DFT results

Task: estimate the DFT (HSE06) result for cryolite-type Na3CuF6.
Answer: HSE06 generalized Kohn–Sham gap underlying the G₀W₀ calculation 4.26 eV